{"compound": "Ru3Lu3Ce", "space_group": "R3m, rhombohedral", "method": "r²SCAN", "nearest neighbours (Ce–Ru) [Å]": 2.54, "nearest neighbours (Lu–Ru) [Å]": 2.78}